{"formula": "triclinic ScAl5WO12", "sg": "P1", "xc": "SevenNet-l3i5 (machine-learned potential)", "volume of the conventional unit cell [Å³]": 186.6, "number of atoms in the cell": 19}
{"formula": "perovskite BaZrS3", "sg": "Pnma", "xc": "DFT (r2SCAN)", "cell volume V [Å³]": 503.2, "number of atoms in the cell": 20, "volume per atom [Å³]": 25.16}
{"formula": "cubic LuNi4Au", "sg": "F-43m", "xc": "MACE-MPA-0 (machine-learned potential)", "volume of the unit cell (24 atoms) [Å³]": 331.3}
{"formula": "TiAl3", "sg": "Pmmm", "xc": "PET-OMAD-S (machine-learned potential)", "unit cell volume [Å³]": 63.45, "number of formula units Z": 1}